DFT results

Compound, Symmetry, Method, Result
Co2ZrPb, Fm-3m, DFT (PBE), unit cell volume 259.8 Å³; number of formula units Z 4
IrSi, P213, r2SCAN meta-GGA, unit cell volume 106.0 Å³; number of atoms in the cell 8; volume per atom 13.25 Å³
Cu3Sn, P63/mmc, HSE06 hybrid DFT, unit cell volume 115.5 Å³; number of formula units Z 2
HfGeO4, Cmmm, PET-MAD-S 1.6 (machine-learned potential), unit cell volume 131.0 Å³; number of atoms in the cell 12; volume per atom 10.91 Å³